r²SCAN predicts that CsCl-type CsF (Pm-3m) has a Bader partial charge averaged over Cs sites of 0.88 e and a Bader partial charge averaged over F sites of -0.88 e. r2SCAN+U gives Zn2MnSiO6 (P2_1, No. 4) an E above hull of 84 meV per atom and a D_calc of 4.69 g/cc. LDA predicts that ordered WTe1.25Se0.75 (Cm, No. 8) (remark: doubtful: it includes the strain energy of another functional's geometry) has an E_form of -0.26 eV/atom. r²SCAN predicts that Fe13Ge3 (Pm-3m) has an αV/3 at 300 K of 12.6 10⁻⁶/K, an average linear CTE (300–1000 K) of 13.1 10⁻⁶/K, a direction-averaged linear thermal expansivity at 300 K from a full quasi-harmonic calculation of 13.3 10⁻⁶/K, an electronic part of the thermal expansion of -0.2 10⁻⁶/K, a Grüneisen parameter γ at 300 K of 1.78 and a (∂P/∂T)_V at 300 K of 5.7 MPa/K. r²SCAN predicts that Mn3Co4Ga (I4/mmm, No. 139) has a principal component of the electric field gradient at the cobalt site of 0.56 ×10²¹ V/m², an EFG asymmetry parameter η at the Co site of 0.25, a magnitude of CQ(Co) of 5.67 MHz, a position of the highest-frequency peak in the cobalt NQR spectrum of 1.21 MHz, a principal component of the electric field gradient at the gallium site of 0.15 ×10²¹ V/m² and an EFG asymmetry parameter η at the Ga site of 0.00. HSE06 + SOC gives holes in Li2O (Fm-3m) a max. power factor/τ (T = 300 K) of 30 ×10¹⁰ W/(m K² s), a max. power factor/τ (T = 600 K) of 66 ×10¹⁰ W/(m K² s) and a max. power factor/τ (T = 900 K) of 94 ×10¹⁰ W/(m K² s). r2SCAN+rVV10 gives the Mg2Sn(111)/trigonal SiO2(01-11) interface, fit 4 a work of interfacial separation of 0.973 J m⁻², a smallest cross-interface atomic separation of 1.88 Å and an interface dipole of -0.635 eV. WC gives LaY2LuO6 (P3m1, No. 156) (remark: doubtful) a conduction-band effective mass of 1.59 m0. r²SCAN gives CaNiP2 (I-4m2, No. 119) an ε2^inter(3 eV) of 7.6 and an ε2^inter(5 eV) of 7.2. r2SCAN+rVV10 gives Ba3AlSb3 (Cmce) an E_form of -1.14 eV/atom. MACE-MPA-0 (machine-learned potential) predicts that WMoNiAl (F-43m, No. 216) has an average volume per atom of 14.1 Å^3/atom. r2SCAN+rVV10 predicts that ordered CdTe0.8S0.2 (R3m, No. 160) has a B/G of 3.27, a speed of longitudinal sound waves of 3.35 km s⁻¹, a shear sound velocity of 1.56 km s⁻¹, a mean sound speed of 1.76 km s⁻¹, a ΘD of 164 K and a minimal lattice thermal conductivity (k_min) of 0.35 W m-1 K-1. LDA predicts that ordered W0.25Mo0.75Se2 (P-6m2, No. 187) has an E_form of -0.71 eV/atom. r²SCAN gives Sc5Mg2NiPd2 (P4/mbm, No. 127) an absorption cross section per particle volume (C_abs/V) for a small sphere immersed in water, 400 to 700 nm of 23 μm²/μm³ and an absorption cross section per particle volume (C_abs/V) for a small sphere immersed in water, 700 to 1350 nm of 6.1 μm²/μm³. optPBE-vdW gives ordered CuAlSe1.5S0.5 (Pm, No. 6) a conduction-band effective mass of 0.56 m0. In the lab, Mg2InSbO6 (rhombohedral Mg3TeO6 type, R-3) shows a density of 5.43 g/cm³ (X-ray density). r²SCAN predicts that Mg2InSbO6 (R3, No. 146) has a D_calc of 5.65 g/cc, a formation energy with respect to competing phases of -3 meV per atom and an atomisation energy per atom of 4.79 eV/atom. r²SCAN predicts that FrPd2F5 (Imma) has a DOS effective mass md* of the conduction band of 11 m0, an effective density of states for electrons at T = 300 K of 9.6e+20 cm⁻³, a CB1–CB2 separation within the CBM spin channel of 0.02 eV, a hole eff. mass of 1.5 m0, a hole density-of-states effective mass of 4.2 m0 and an effective density of states in the valence band at 300 K of 2.1e+20 cm⁻³. r2SCAN + SOC gives conduction electrons in KInP2S7 (C2, No. 5) a S (600 K, doping 1e+18 cm⁻³) of -705 μV/K, a S (600 K, doping 1e+19 cm⁻³) of -507 μV/K, a S (600 K, doping 1e+20 cm⁻³) of -309 μV/K and a S (600 K, doping 1e+21 cm⁻³) of -115 μV/K. r²SCAN gives Tl4Si5O12 (C2/c, No. 15) an energy separation ΔE to the next valence band of 0.06 eV. r2SCAN with HSE06 band edges gives RhPb/AlGaAs2(110) (remark: this method failed its lab check) a ΦBn of 0.96 eV and a ΦBp of 0.78 eV. HSE predicts that chalcopyrite BeSnP2 has a theoretical band gap of 1.64 eV. r2SCAN+rVV10 predicts that C32H28MnO10 (P-1, No. 2) has an E above hull of 194 meV per atom, an atomisation energy per atom of 5.16 eV/atom and a D_calc of 1.54 g/cc. r2SCAN+rVV10 gives AsSe2(310) (C2/m, No. 12) (terminated by Se over Se and As) a surface relaxation Δz of the outer Se atoms (relative to the slab center, outward positive) of 0.03 Å. HSE predicts that the Ru interstitial in InGaZnO glass (atomic ratio In:Ga:Zn:O = 14.3:14.3:14.3:57.1) (mean over sites) (remark: this method failed its lab check; a learned potential made the glass) has a defect U_eff, charge state +2 of 1.01 eV. r²SCAN gives La2CoIn8 (P4/mmm, No. 123) a minimum cobalt–indium bond distance d_min of 2.75 Å, a closest In–In contact distance of 2.86 Å and a minimum lanthanum–indium bond distance d_min of 3.32 Å. r²SCAN predicts that Hf2Al3Ge3 (P-4m2, No. 115) has an unscreened intraband plasma energy of 4.74 eV, a lowest principal unscreened plasma frequency of 4.57 eV, a lowest volume plasmon energy Ep of 17.82 eV, a solar absorptance of an opaque sample of 38 %, a visible light transmittance of a 10 nm film of 15 % and a spectral width of the hyperbolic regime of 0.00 eV. In the lab, CuO (C2/c) shows an ordered moment of 0.65 μB (for Cu). r²SCAN gives CuO (P4_2/mmc, No. 131) a max. atomic moment of 0.58 μB, a saturation magnetic polarisation Js of 0.00 T and a magnetic energy difference ΔE = E_other − EFM (lowest-energy other order) of -39 meV per magnetic atom. r2SCAN+rVV10 gives Ga2Te3 (I4_1md, No. 109) a vibrational contribution to the free energy at 50 K of 21 meV per atom, a vibrational contribution to the free energy at 100 K of 14 meV per atom, a vibrational contribution to the free energy at 200 K of -15 meV per atom, a vibrational contribution to the free energy at 298 K of -54 meV per atom, a vibrational contribution to the free energy at 600 K of -220 meV per atom and a vibrational contribution to the free energy at 1000 K of -500 meV per atom. HSE03 gives Bi incorporated on the Ti sublattice in K2TiNbO6 (P4mm, No. 99) (1 in 4) a total spin magnetic moment of the cell of 2.999 μB and a highest spin magnetic moment among all atomic sites of 0.437 μB. r²SCAN predicts that B7H3 glass (2.133 g/cm3) (remark: a learned potential made the glass) has an ε(0) of 10.7. HSE06 + SOC predicts that beta-Zr2N2S has a ratio of electrical conductivity to relaxation time at 900 K without doping of 0.00071 ×10¹⁸ per Ω m s. r2SCAN+rVV10 predicts that RaTe2 (I4/mcm, No. 140) has an E above hull of 9 meV per atom, an atomisation energy per atom of 3.58 eV/atom, a D_calc of 6.45 g/cc and a ΔHf (incl. SOC) of -1.349 eV/atom.